Simulation summary

Q: What does DFT-HSE06 give for Sc replacing Al, Ga or In at the interface of In$_{0.5}$Al$_{0.5}$As grown on (001) In$_{0.5}$Ga$_{0.5}$As (2D concentration of 1.44×10¹⁴ atoms per cm²)?
A: The energy difference ΔE (Ga site in the bulk-like region of In$_{0.5}$Ga$_{0.5}$As minus main interfacial site) is 0.02 eV, the energy on the Ga site in the fourth atomic layer of In$_{0.5}$Ga$_{0.5}$As relative to the main interface site is 0.03 eV, the solute energy relative to the main interface site (substituted for Ga, second atomic layer on the In$_{0.5}$Ga$_{0.5}$As side) is 0.00 eV and the energy difference ΔE (Al site in the bulk-like region of In$_{0.5}$Al$_{0.5}$As minus main interfacial site) is 0.02 eV.

Q: What does DFT-r2SCAN give for Ga in place of Si at the interface of NiSi(212) on Si(001) (1.69×10¹⁴ per cm²) (remark: the contact is strongly strained; an idealized interface; this method failed its lab check)?
A: The energy change on moving the impurity from the main interface site to a substitutional site in the silicon interior is 0.90 eV, the energy at the substitutional site in the seventh Si atomic layer relative to the main interface site is 0.87 eV, the energy at the substitutional site in the third Si atomic layer relative to the main interface site is 0.46 eV, the energy on the substitutional site in the first atomic layer of Si relative to the main interface site is 0.01 eV, the solute energy relative to the main interface site (substituted for Si, second atomic layer on the NiSi side) is 0.00 eV and the energy difference ΔE (Si site in the bulk-like region of NiSi minus main interfacial site) is 0.25 eV.

Task: estimate the DFT-r2SCAN result for interstitial copper at the interface of Si$_{0.75}$Ge$_{0.25}$ grown on (110)-oriented silicon (2D concentration of 1.19×10¹⁴ atoms per cm²) (remark: the alloy is an ordered stand-in).
Answer: energy difference, interstitial in the Si interior minus principal interface site 0.02 eV, interfacial interstitial energy relative to the main interface site 0.00 eV and relative energy of an interstitial in the bulk of Si$_{0.75}$Ge$_{0.25}$ (main interface site as zero) 0.08 eV

Task: estimate the DFT-HSE06 result for interstitial H at the In$_{0.25}$Ga$_{0.75}$As/GaAs(001) interface (2D concentration of 1.56×10¹⁴ atoms per cm²).
Answer: relative energy of an interstitial in the bulk of GaAs (main interface site as zero) 0.10 eV, interfacial interstitial energy relative to the main interface site 0.00 eV and relative energy of an interstitial in the bulk of In$_{0.25}$Ga$_{0.75}$As (main interface site as zero) -0.06 eV

Task: estimate the DFT-r2SCAN result for Te-for-Ge/Si substitution at the CoSi$_{2}$(001)/Si$_{0.5}$Ge$_{0.5}$(001) heterointerface (2D concentration of 1.62×10¹⁴ atoms per cm²) (remark: the contact is strongly strained; a lone dopant may differ; an idealized interface; this method failed its lab check).
Answer: energy difference ΔE (Ge site in the bulk-like region of Si$_{0.5}$Ge$_{0.5}$ minus main interfacial site) 1.17 eV, energy difference ΔE (Si site in the bulk-like region of Si$_{0.5}$Ge$_{0.5}$ minus main interfacial site) 1.13 eV, dopant energy when replacing silicon in the seventh atomic layer on the Si$_{0.5}$Ge$_{0.5}$ side, referenced to the principal interface site 1.13 eV, ΔE vs. main interface site (Si site, 3rd atomic layer of Si$_{0.5}$Ge$_{0.5}$) 0.85 eV, E(Si site, 1st atomic layer of Si$_{0.5}$Ge$_{0.5}$) − E(main interface site) 0.30 eV and E(Ge site, 1st atomic layer of Si$_{0.5}$Ge$_{0.5}$) − E(main interface site) 0.22 eV

Task: estimate the DFT-HSE06 result for Sc replacing Al, Ga or In at the interface of In$_{0.5}$Al$_{0.5}$P grown on (001) In$_{0.5}$Ga$_{0.5}$P (2D concentration of 1.55×10¹⁴ atoms per cm²).
Answer: energy difference ΔE (Ga site in the bulk-like region of In$_{0.5}$Ga$_{0.5}$P minus main interfacial site) 0.02 eV, energy on the Ga site in the fourth atomic layer of In$_{0.5}$Ga$_{0.5}$P relative to the main interface site 0.02 eV, solute energy relative to the main interface site (substituted for Ga, second atomic layer on the In$_{0.5}$Ga$_{0.5}$P side) 0.00 eV and energy difference ΔE (Al site in the bulk-like region of In$_{0.5}$Al$_{0.5}$P minus main interfacial site) 0.03 eV

Q: What does DFT-HSE06 give for N in place of Ge or Si at the interface of Si0.5Ge0.5 on Si(001) (1.69×10¹⁴ per cm²) (remark: another sort of site lies lower; the alloy is an ordered stand-in)?
A: The energy change on moving the impurity from the main interface site to a substitutional site in the silicon interior is 0.15 eV, the energy on the substitutional site in the first atomic layer of Si relative to the main interface site is 0.04 eV, the E(Si site, 1st atomic layer of Si$_{0.5}$Ge$_{0.5}$) − E(main interface site) is 0.00 eV, the interfacial interstitial energy relative to the main interface site is -0.07 eV and the energy difference ΔE (Ge site in the bulk-like region of Si$_{0.5}$Ge$_{0.5}$ minus main interfacial site) is 0.32 eV.

Task: estimate the DFT-HSE06 result for magnesium substituted for aluminum or gallium at the interface between AlAs and the GaAs(001) substrate (2D concentration of 1.56×10¹⁴ atoms per cm²).
Answer: energy difference ΔE (Ga site in the bulk-like region of GaAs minus main interfacial site) -0.04 eV, solute energy relative to the main interface site (substituted for Ga, second atomic layer on the GaAs side) 0.00 eV, E(Al site, 1st atomic layer of AlAs) − E(main interface site) 0.00 eV and energy difference ΔE (Al site in the bulk-like region of AlAs minus main interfacial site) 0.09 eV

Q: What does DFT-r2SCAN give for Sc dopant on the interfacial W site of the WSi$_{2}$(110)/Si(001) contact (2D concentration of 1.12×10¹⁴ atoms per cm²) (remark: another sort of site lies lower; a lone dopant may differ; an idealized interface; this method failed its lab check)?
A: The energy difference, interstitial in the Si interior minus principal interface site is 2.24 eV, the interfacial interstitial energy relative to the main interface site is -1.37 eV, the solute energy relative to the main interface site (substituted for W, second atomic layer on the WSi$_{2}$ side) is 0.00 eV and the energy difference ΔE (W site in the bulk-like region of WSi$_{2}$ minus main interfacial site) is 0.78 eV.

Task: estimate the DFT-r2SCAN result for tellurium replacing germanium or silicon at the interface of NiSi$_{0.5}$Ge$_{0.5}$(010) on Si$_{0.5}$Ge$_{0.5}$(001) (2D concentration of 1.62×10¹⁴ atoms per cm²) (remark: a nearly equal site gives another shift; a lone dopant may differ; an idealized interface; this method failed its lab check).
Answer: energy difference ΔE (Ge site in the bulk-like region of Si$_{0.5}$Ge$_{0.5}$ minus main interfacial site) 1.24 eV, energy difference ΔE (Si site in the bulk-like region of Si$_{0.5}$Ge$_{0.5}$ minus main interfacial site) 1.21 eV, dopant energy when replacing silicon in the seventh atomic layer on the Si$_{0.5}$Ge$_{0.5}$ side, referenced to the principal interface site 1.19 eV, ΔE vs. main interface site (Ge site, 3rd atomic layer of Si$_{0.5}$Ge$_{0.5}$) 0.54 eV, solute energy relative to the main interface site (substituted for Si, second atomic layer on the Si$_{0.5}$Ge$_{0.5}$ side) 0.10 eV and solute energy relative to the main interface site (substituted for Ge, second atomic layer on the Si$_{0.5}$Ge$_{0.5}$ side) 0.11 eV